First-principles data

[r2SCAN+rVV10 with HSE06 band edges] Sb2SeS2 (R-3m), v(S) defect (remark: further charges may be stable): (2+/0) charge transition level above the VBM = 0.78 eV, (2+/0) charge transition level below the CBM = 0.10 eV
[r2SCAN meta-GGA] diamond cubic Si (Fd-3m), S(Si)-Ni(i) pair (remark: S_Si–Ni_i(-1) has rearranged away from the named sites): (0/-) charge transition level above the VBM = 0.66 eV
[r2SCAN with HSE06 band edges] Zn4SeS3 (R3m), S on Zn's site, site 3a at 0 0 0.5 (remark: further charges may be stable): (+/0) charge transition level above the VBM = 0.32 eV, (+/0) charge transition level below the CBM = 2.40 eV, (0/-) charge transition level above the VBM = 1.46 eV, (0/-) charge transition level below the CBM = 1.26 eV, (-/2-) charge transition level above the VBM = 1.67 eV, (-/2-) charge transition level below the CBM = 1.05 eV
[HSE06 hybrid DFT] HgBeTe2 (I-42d), I(Te) defect (remark: further charges may be stable): (+/-) charge transition level above the VBM = 1.86 eV, (+/-) charge transition level below the CBM = 0.04 eV